Simulation summary

Compound, Symmetry, Theory, Volume [Å³/atom]
ScCuSn, F-43m, DFT-PBEsol, 19